TM run on rhombohedral NiCoRu5 (R3m, no. 160) (remark: another spin order may be lower) finished: total magnetic moment = 2.30 μB/formula unit
r²SCAN run on tetragonal TiFeSr3O7 (I4mm, no. 107) (remark: the magnetic order is undecided) finished: total magnetic moment = 3.80 μB/formula unit
HSE06 run on cubic AlGa7As8 (F-43m, no. 216) finished: total magnetic moment = 0.00 μB/formula unit
r²SCAN run on monoclinic Ti2MgTe4 (C2/m, no. 12) finished: total magnetic moment = 2.00 μB/formula unit
HSE06 run on tetragonal CoPb2O2Cl2 (I4/mmm, no. 139) (remark: another spin order may be lower) finished: total magnetic moment = 3.00 μB/formula unit
r²SCAN run on Mg2Pd (I4/mmm) finished: total magnetic moment = 0.00 μB/formula unit
r²SCAN run on LaTi4S8 (R-3m) finished: total magnetic moment = 0.21 μB/formula unit
GGA-PBE run on ThNi5 (P6/mmm) finished: total magnetic moment = 1.05 μB/formula unit
r²SCAN run on hexagonal Sn7Au12Rb2 (P-6, no. 174) finished: total magnetic moment = 0.00 μB/formula unit
GGA-PBEsol run on tetragonal CoFeThSi2 (I-4m2, no. 119) finished: total magnetic moment = 0.00 μB/formula unit
r²SCAN+U+rVV10 run on CrF2 (Pbca) finished: total magnetic moment = 4.00 μB/formula unit
GGA-PBEsol run on cubic Be2CuIr (Fm-3m, no. 225) finished: total magnetic moment = 0.00 μB/formula unit